Computed values

monoclinic PdTeSe<sub>4</sub> in P2/m by PET-OMAD-S (machine-learned potential) -> unit cell volume 133.1 Å³, number of formula units Z 1
Sr3Al2O6 in C2/c by HSE06 hybrid DFT -> cell volume 640.2 Å³, number of formula units Z 4
Cu6SnGa in Pmm2 by DFT (PBE) -> volume of the conventional unit cell 110.9 Å³, number of atoms in the cell 8
Ag2CeAs2 in P-3m1 by PET-OMat-S+D3(BJ) (machine-learned potential) -> cell volume V (Z = 1) 106.4 Å³
zircon-type EuCrO<sub>4</sub> by r2SCAN meta-GGA -> volume of the conventional unit cell 342.2 Å³, number of atoms in the cell 24, volume per atom 14.26 Å³
hexagonal Zr<sub>6</sub>CuSi<sub>2</sub> in P-62m by HSE06 hybrid DFT -> volume of the conventional unit cell 176.0 Å³, number of atoms in the cell 9
tetragonal RbNaAl<sub>2</sub>(CN<sub>2</sub>)<sub>4</sub> in P4<sub>1</sub>22 by r2SCAN meta-GGA -> unit cell volume (64 atoms) 977.3 Å³
cubic BaSiF<sub>6</sub> in Fm-3m by AM05 -> conventional cell volume (Z = 4) 632.0 Å³
orthorhombic Cu<sub>4</sub>In<sub>4</sub>Se<sub>7</sub>S in Imm2 by PET-MAD-S 1.6 (machine-learned potential) -> volume of the unit cell 772.0 Å³, number of formula units Z 2
tetragonal MgCd<sub>8</sub>Zn<sub>23</sub>Te<sub>32</sub> in P-42m by r²SCAN+rVV10 -> unit cell volume (64 atoms) 1908 Å³
orthorhombic ZnGa<sub>2</sub>S<sub>4</sub> in Cccm by PET-OMat-S (machine-learned potential) -> volume of the conventional unit cell 572.2 Å³, number of atoms in the cell 28, volume per atom 20.44 Å³
Ba4PdPt3Te4 in C2 by HISS -> volume of the unit cell (24 atoms) 695.6 Å³